Simulation summary

We ran r²SCAN + spin-orbit coupling on electrons as charge carriers in AsAuO3 in C2/m (remark: The undoped crystal's own electrons and holes change the coefficient by 10 μV/K or more up to 10²⁰ per cm³ at 300 K, up to 10²⁰ at 600 K and up to 10²⁰ at 900 K, and the second set's often at heavier doping and lower temperature too. Those values hang on the overlap, and on giving electrons and holes the same relaxation time. r2SCAN can close a real gap. HSE06 gives these bands a gap of 0.30 eV) and found that its Seebeck coefficient at 300 K (doping 1e+18 per cm³) is -3 μV/K, its Seebeck coefficient at 300 K (doping 1e+19 per cm³) is -16 μV/K, its Seebeck coefficient at 300 K (doping 1e+20 per cm³) is -80 μV/K and its Seebeck coefficient at 300 K (doping 1e+21 per cm³) is -18 μV/K.
When p-type carriers in Al2Cu2S3Se in C2 is calculated with r²SCAN + spin-orbit coupling, the Seebeck coefficient at 300 K (doping 1e+18 per cm³) is 538 μV/K, the Seebeck coefficient at 300 K (doping 1e+19 per cm³) is 344 μV/K, the Seebeck coefficient at 300 K (doping 1e+20 per cm³) is 176 μV/K and the Seebeck coefficient at 300 K (doping 1e+21 per cm³) is 86 μV/K.
When electrons as charge carriers in MoO12Sc6 in R-3 is calculated with r²SCAN + spin-orbit coupling (remark: The electrons are so heavy that they may hop rather than move in bands, which the calculation assumes), the Seebeck coefficient at 300 K (doping 1e+18 per cm³) is -746 μV/K, the Seebeck coefficient at 300 K (doping 1e+19 per cm³) is -548 μV/K, the Seebeck coefficient at 300 K (doping 1e+20 per cm³) is -349 μV/K and the Seebeck coefficient at 300 K (doping 1e+21 per cm³) is -146 μV/K.
When electrons in YTaO4 in P21/c is calculated with HSE06 + spin-orbit coupling, the Seebeck coefficient at 300 K (doping 1e+18 per cm³) is -528 μV/K, the Seebeck coefficient at 300 K (doping 1e+19 per cm³) is -333 μV/K, the Seebeck coefficient at 300 K (doping 1e+20 per cm³) is -156 μV/K and the Seebeck coefficient at 300 K (doping 1e+21 per cm³) is -29 μV/K.